Simulation summary

| Formula | Space group | Functional | Result |
|---|---|---|---|
| YZr<sub>2</sub>Al<sub>2</sub> | P4/mbm, no. 127 | r2SCAN meta-GGA | average Bader volume per Y atom 18.5 Å^3; average Bader volume per Zr atom 20.9 Å^3; average Bader volume per Al atom 24.8 Å^3 |
| Ba<sub>3</sub>BiSn<sub>2</sub>O<sub>9</sub> | P-3m1, no. 164 | r2SCAN meta-GGA | average Bader volume per Ba atom 22.7 Å^3; average Bader volume per Bi atom 13.7 Å^3; average Bader volume per Sn atom 9.8 Å^3; average Bader volume per O atom 13.7 Å^3 |
| Ce<sub>2</sub>AuSi<sub>3</sub> | P-6m2, no. 187 | r2SCAN meta-GGA | average Bader volume per Ce atom 20.9 Å^3; average Bader volume per Au atom 26.1 Å^3; average Bader volume per Si atom 20.1 Å^3 |
| Ba<sub>6</sub>MgIn<sub>3</sub> | P2<sub>1</sub>/m, no. 11 | r2SCAN meta-GGA | average Bader volume per Ba atom 35.3 Å^3; average Bader volume per Mg atom 52.9 Å^3; average Bader volume per In atom 52.4 Å^3 |
| Nb<sub>2</sub>Cr<sub>4</sub>Si<sub>5</sub> | Ibam, no. 72 | r2SCAN meta-GGA | average Bader volume per Nb atom 13.7 Å^3; average Bader volume per Cr atom 10.6 Å^3; average Bader volume per Si atom 14.9 Å^3 |
| Cs<sub>2</sub>La<sub>2</sub>PaSe<sub>6</sub> | C2/m, no. 12 | r2SCAN+rVV10 | average Bader volume per Cs atom 39.7 Å^3; average Bader volume per La atom 22.4 Å^3; average Bader volume per Pa atom 21.6 Å^3; average Bader volume per Se atom 40.6 Å^3 |
| SrCa3IrO6 | C2 | r2SCAN meta-GGA | average Bader volume per Sr atom 15.7 Å^3; average Bader volume per Ca atom 11.9 Å^3; average Bader volume per Ir atom 11.7 Å^3; average Bader volume per O atom 13.8 Å^3 |
| Na<sub>6</sub>TlCl<sub>8</sub> | Fm-3m, no. 225 | r2SCAN+rVV10 | average Bader volume per Na atom 9.1 Å^3; average Bader volume per Tl atom 22.5 Å^3; average Bader volume per Cl atom 34.0 Å^3 |
| CaSc3Pt8 | R3m | r2SCAN meta-GGA | average Bader volume per Ca atom 12.3 Å^3; average Bader volume per Sc atom 11.5 Å^3; average Bader volume per Pt atom 20.7 Å^3 |
| BiAmO<sub>3</sub> | C2/m, no. 12 | r2SCAN meta-GGA | average Bader volume per Bi atom 23.3 Å^3; average Bader volume per Am atom 18.2 Å^3; average Bader volume per O atom 14.4 Å^3 |
| Y<sub>2</sub>MgPt<sub>4</sub>Zn<sub>3</sub> | P-4m2, no. 115 | r2SCAN meta-GGA | average Bader volume per Y atom 15.6 Å^3; average Bader volume per Mg atom 5.8 Å^3; average Bader volume per Pt atom 26.0 Å^3; average Bader volume per Zn atom 14.2 Å^3 |
| NbNi<sub>6</sub>Zn | P4/mmm, no. 123 | r2SCAN meta-GGA | average Bader volume per Nb atom 12.0 Å^3; average Bader volume per Ni atom 11.5 Å^3; average Bader volume per Zn atom 10.6 Å^3 |